Crystal; Space group; System; Functional; Result
monoclinic Na2ZnSn3; No. 8; -; DFT (r2SCAN); "energy above hull 25 meV/atom; cohesive energy 2.41 eV/atom; states at Fermi level 0.20 per eV per atom; unenhanced Sommerfeld coefficient 2.82 mJ/(mol K²); density 4.95 g/cm³; formation energy with spin-orbit coupling -0.178 eV/atom"
trigonal La9Ru2Ir4; No. 165; -; DFT (r2SCAN); "energy above hull 36 meV/atom; cohesive energy 5.66 eV/atom; states at Fermi level 0.53 per eV per atom; unenhanced Sommerfeld coefficient 18.9 mJ/(mol K²); density 8.34 g/cm³; formation energy with spin-orbit coupling -0.530 eV/atom"
orthorhombic Sc2NiPt3; No. 65; -; DFT (r2SCAN); "energy above hull 0.0 meV/atom; cohesive energy 6.04 eV/atom; states at Fermi level 0.34 per eV per atom; unenhanced Sommerfeld coefficient 4.80 mJ/(mol K²); density 13.05 g/cm³; formation energy with spin-orbit coupling -1.058 eV/atom"
tetragonal Ra2Cu2AmNbO8; No. 123; -; r2SCAN+U; "energy above hull 23 meV/atom; states at Fermi level 0.11 per eV per atom; unenhanced Sommerfeld coefficient 3.8 mJ/(mol K²); density 8.92 g/cm³; formation energy with spin-orbit coupling -2.550 eV/atom"
monoclinic Ca2Pd6As; No. 12; -; DFT (r2SCAN); "energy above hull 60 meV/atom; cohesive energy 4.17 eV/atom; states at Fermi level 0.43 per eV per atom; unenhanced Sommerfeld coefficient 9.09 mJ/(mol K²); density 8.13 g/cm³"
tetragonal Zr7RhInAl; No. 123; temperature: 300; self-consistent phonons (a learned potential corrected by r2SCAN, on DFT's structure as the potential relaxed it when warm); "vibrational entropy at 300 K by SCPH in a potential corrected to r2SCAN 361 J/(mol K); anharmonicity σ, without zero-point motion, at 300 K by SCPH in a potential corrected to r2SCAN 0.17"
tetragonal NbFeIrPt; No. 119; -; DFT (r2SCAN); "energy above hull 9 meV/atom; cohesive energy 6.51 eV/atom; states at Fermi level 0.51 per eV per atom; unenhanced Sommerfeld coefficient 4.84 mJ/(mol K²); density 15.07 g/cm³; formation energy with spin-orbit coupling -0.529 eV/atom"
Zr7Bi; Fm-3m; -; DFT (r2SCAN); "energy above hull 59 meV/atom; cohesive energy 5.37 eV/atom; states at Fermi level 1.28 per eV per atom; unenhanced Sommerfeld coefficient 24.08 mJ/(mol K²); density 7.61 g/cm³; formation energy with spin-orbit coupling -0.086 eV/atom"